{"compound": "NaPr(SeO4)2", "space_group": "P-1, triclinic", "method": "r2SCAN", "Fröhlich α (electrons)": 3.08, "electron-polaron binding energy E_b [meV]": 147, "polaron-renormalized electron effective mass [m_0]": 1.1, "valence-band Fröhlich constant": 9.01, "mean energy of the longitudinal polar phonons [meV]": 46}
{"compound": "RbCl3", "space_group": "P-1", "method": "HSE06", "theoretical bandgap energy [eV]": 3.98}
{"compound": "Fe5Co2", "space_group": "R-3m, rhombohedral", "method": "r2SCAN", "average QTAIM charge of Fe [e]": 0.11, "average QTAIM charge of Co [e]": -0.27}
{"compound": "Hf3InN", "space_group": "Cmcm", "method": "r2SCAN", "B_0 [GPa]": 149}
{"compound": "MnPd6Te", "space_group": "P4/mmm, tetragonal", "method": "r2SCAN", "DOS at E_F with SOC [per eV per atom]": 0.64}
{"compound": "Sr10Si6F", "space_group": "I-42m", "method": "r2SCAN", "Fermi-level DOS projected onto Sr 4d orbitals (per eV per Sr atom)": 0.28, "Fermi-level DOS projected onto Si 3p orbitals (per eV per Si atom)": 0.63, "Fermi-level DOS projected onto F 2p orbitals (per eV per F atom)": 0.006}
{"compound": "trichlorosulfonium hexachloroantimonate (SbSCl9)", "space_group": "R-3m, rhombohedral", "method": "HSE06", "theoretical bandgap energy [eV]": 3.04}
{"compound": "Sn2GeSi", "space_group": "Cm, monoclinic", "method": "HSE06", "remark": "doubtful", "average Fermi velocity [10⁵ m/s]": 9.417}